Crystal	Space group	Method	Remark	Unit cell volume (hexagonal axes) [Å³]	Number of formula units Z
rhombohedral Ti2Mn2Ru	R-3m, no. 166	MACE-MPA-0 (machine-learned potential)	doubtful: it relaxed to a cell whose proportions differ from the given one's by over 8%	200.0	3